DFT (r2SCAN) predicts that HfRh3Zn2 (P-3m1) has a λ_ep of 0.14, a share of the total EPC constant due to the three lowest-frequency phonon branches of 30 %, a superconducting critical temperature T_c of 0.00 K, an anisotropic superconducting transition temperature of 0.00 K, a γ (with electron-phonon mass enhancement) of 4.9 mJ/(K² mol of formula units) and a total DOS at the Fermi level (both spins) of 0.30 per eV per atom.